InTi2Br8 (C2/m) by hybrid DFT (HSE06) → maximum magnitude of the atomic-sphere moment μ(Ti) 0.72 Bohr magnetons, maximum magnitude of the atomic-sphere moment μ(In) 0.22 Bohr magnetons
KCdCo2Br8 (P1) by hybrid DFT (HSE06) → maximum magnitude of the atomic-sphere moment μ(Co) 2.60 Bohr magnetons, maximum magnitude of the atomic-sphere moment μ(Br) 0.16 Bohr magnetons